First-principles data

Calculations on AuIrO4 (space group C2/m) with r²SCAN (remark: the magnetic order is undecided) yield a net magnetic moment of 0.35 μB per formula unit.
With r²SCAN, we obtain for Mn₂FePtNi₂ (space group #99) (remark: another spin order may be lower) a magnetic moment of 12.82 μB per formula unit.
Calculations on Fe₉Ge₃O₁₆ (space group #6) with r²SCAN yield a net magnetic moment of 28.0 μB per formula unit.
With LDA, we obtain for KOsOCl₄ (space group #12) a magnetic moment of 0.00 μB/formula unit.
With GGA-PBEsol, we obtain for CoPtNi (space group #44) a magnetic moment of 2.78 μB per formula unit.
With r2SCAN+U, we obtain for MgCoMnO₄ (space group #10) a total spin moment of 0.00 μB/formula unit.
With r²SCAN, we obtain for Ca₂Pd₂Pt₂P₃ (space group #119) a net moment of 0.00 μB/formula unit.
Calculations on CuHgSCl (space group #51) with r2SCAN+D3 yield a magnetic moment per formula unit of 0.00 μB.
With r²SCAN, we obtain for TlMnHfF7 (space group Cmcm) (remark: another spin order may be lower) a net moment of 5.0 μB per formula unit.
Calculations on RbIn₃Ga₂O₈ (space group #166) with r²SCAN yield a net magnetic moment of 0.00 μB/formula unit.
Calculations on RbSc2SbSe5 (space group P21/m) with r2SCAN+rVV10 yield a magnetic moment of 0.00 μB/formula unit.
With r²SCAN, we obtain for NaAlTiO₄ (space group #26) a total spin moment per formula unit of 0.00 μB.
With LDA, we obtain for MgCu2-type ZrV₂ a net magnetic moment of 0.00 μB/formula unit.
With r²SCAN, we obtain for MgV₂Te₄ (space group #12) (remark: another spin order may be lower) a magnetic moment of 4.00 μB/formula unit.
With rev-vdW-DF2, we obtain for LiTlO (space group #166) a magnetic moment of 0.00 μB per formula unit.
With r²SCAN, we obtain for MnPd₃Pt₁₂ (space group #123) a magnetic moment of 1.63 μB per formula unit.
Calculations on K2W2O7 (space group P21/c) with r2SCANh yield a magnetic moment of 0.00 μB per formula unit.
With HSE06, we obtain for CaFeO₃ (space group #14) a total spin moment of 4.0 μB/formula unit.
Calculations on Cs2TcCl4F2 (space group C2/m) with r2SCAN+rVV10 yield a magnetic moment of 0.00 μB/formula unit.
Calculations on Zr₂Si (space group #140) with GGA-PBEsol yield a total spin moment per formula unit of 0.00 μB.
Calculations on Al₄Te₃S (space group #186) with r2SCAN+rVV10 yield a magnetic moment of 0.00 μB per formula unit.
With r²SCAN, we obtain for MnPdPt (space group #123) a magnetic moment of 0.00 μB/formula unit.
Calculations on VFe₂Ru (space group #99) with r²SCAN yield a net moment of 4.8 μB per formula unit.
Calculations on MgV₂Se₃ (space group #187) with r2SCAN+rVV10 yield a total spin moment of 0.00 μB per formula unit.
Calculations on MgNiSc₆O₁₂ (space group #148) with r²SCAN yield a net magnetic moment per formula unit of 0.00 μB.
With r2SCAN+rVV10, we obtain for Co₃RuGeSi₃ (space group #146) (remark: another spin order may be lower) a net magnetic moment per formula unit of 1.23 μB.
With HSE06, we obtain for Cs₃InO₃ (space group #64) a net moment of 0.00 μB/formula unit.
Calculations on Ba2Fe3PdGe4 (space group P42/mcm) with r²SCAN yield a magnetic moment of 0.00 μB per formula unit.
Calculations on Fe₄Co₃Pd (space group #139) with GGA-PBEsol (remark: another spin order may be lower) yield a magnetic moment of 16.19 μB/formula unit.
Calculations on PrCuO₃ (space group #167) with GGA-PBEsol (remark: other calculations of this phase find no net moment) yield a magnetic moment of 1.52 μB per formula unit.
With r2SCAN+rVV10, we obtain for CaInN (space group #129) a total spin moment of 0.00 μB per formula unit.
With r²SCAN, we obtain for Ti₂MnCu (space group #225) a magnetic moment of 0.00 μB/formula unit.